Calculated properties

PBE run on sodium lithium fluoride (Na₂Li₃F₅) in #139 finished: unit cell volume = 212.2 Å³, number of formula units Z = 2, volume per atom = 10.61 Å³
r2SCAN run on platinum palladium nickel silicide (Pt₃PdNi₂Si₆) in #25 finished: cell volume = 162.1 Å³, number of atoms in the cell = 12, volume per atom = 13.51 Å³